{"formula": "gray Se", "xc": "rev-vdW-DF2", "remark": "doubtful: it relaxed to a cell whose proportions differ from the given one's by over 8%", "unit cell volume [Å³]": 75.64, "number of atoms in the cell": 3, "volume per atom [Å³]": 25.21}
{"formula": "SnIn2CdO6", "sg": "#187", "xc": "LDA", "unit cell volume (10 atoms) [Å³]": 132.7, "volume per atom [Å³]": 13.27}
{"formula": "zinc-blende BP", "sg": "#216", "xc": "PBE", "unit cell volume [Å³]": 93.92, "number of atoms in the cell": 8}
{"formula": "Pd2TiO6", "sg": "#162", "xc": "SG4", "unit cell volume [Å³]": 92.23, "number of atoms in the cell": 9, "volume per atom [Å³]": 10.25}
{"formula": "Sr2Se", "sg": "P4/nmm", "xc": "PBE", "unit cell volume (6 atoms) [Å³]": 239.9}
{"formula": "PtCa2Ge3", "sg": "#191", "xc": "r²SCAN", "unit cell volume [Å³]": 262.0, "number of formula units Z": 2}
{"formula": "SnNbS4", "sg": "#10", "xc": "rev-vdW-DF2", "unit cell volume (Z = 1) [Å³]": 132.3}
{"formula": "Mg7S5SeTe", "sg": "#160", "xc": "PET-OMat-S (machine-learned potential)", "unit cell volume (hexagonal axes, Z = 3) [Å³]": 1052}
{"formula": "rhombohedral Bi", "xc": "MACE-MPA-0 (machine-learned potential)", "unit cell volume (hexagonal axes) [Å³]": 221.8, "number of atoms in the cell": 6}
{"formula": "AlLu3O6", "sg": "#36", "xc": "PBE", "unit cell volume (Z = 4) [Å³]": 506.0, "volume per atom [Å³]": 12.65}
{"formula": "tetragonal WSi2", "sg": "I4/mmm", "xc": "r²SCAN", "unit cell volume (6 atoms) [Å³]": 80.40}
{"formula": "PtIn2", "sg": "Fm-3m", "xc": "r²SCAN", "unit cell volume (Z = 4) [Å³]": 263.5, "volume per atom [Å³]": 21.96}
{"formula": "CoB", "sg": "#63", "xc": "r2SCAN+rVV10+SOC", "unit cell volume (Z = 4) [Å³]": 60.67, "volume per atom [Å³]": 7.584}
{"formula": "ScYN2", "sg": "#123", "xc": "PBEsol", "unit cell volume (4 atoms) [Å³]": 51.13}
{"formula": "SnSi3C2Ge2", "sg": "#6", "xc": "PBEsol", "unit cell volume [Å³]": 123.9, "number of atoms in the cell": 8, "volume per atom [Å³]": 15.48}
{"formula": "VCuBiO6", "sg": "#2", "xc": "r2SCAN+rVV10", "unit cell volume [Å³]": 884.2, "number of formula units Z": 8, "volume per atom [Å³]": 12.28}
{"formula": "tetragonal BiOBr", "xc": "MACE-MPA-0 (machine-learned potential)", "remark": "doubtful: it relaxed to a cell whose proportions differ from the given one's by over 8%", "unit cell volume (6 atoms) [Å³]": 143.2}
{"formula": "ZnMgTeSe", "sg": "#160", "xc": "HSE06", "unit cell volume (hexagonal axes) [Å³]": 334.4, "number of atoms in the cell": 12}
{"formula": "iodargyrite (AgI)", "xc": "MACE-MPA-0+D3(BJ) (machine-learned potential)", "unit cell volume (4 atoms) [Å³]": 137.8}
{"formula": "Hf6K2N3S6", "sg": "#162", "xc": "r²SCAN", "unit cell volume (Z = 1) [Å³]": 317.4}
{"formula": "AlNaK2P2", "sg": "#72", "xc": "r²SCAN", "unit cell volume (Z = 4) [Å³]": 604.3}
{"formula": "Rb8K4As3P", "sg": "Imm2", "xc": "r²SCAN", "unit cell volume (32 atoms) [Å³]": 1284}
{"formula": "HfGaSbO6", "sg": "#163", "xc": "r2SCAN+rVV10", "unit cell volume (18 atoms) [Å³]": 200.9}
{"formula": "Ga2CdSc2", "sg": "#127", "xc": "r²SCAN", "unit cell volume [Å³]": 195.9, "number of formula units Z": 2}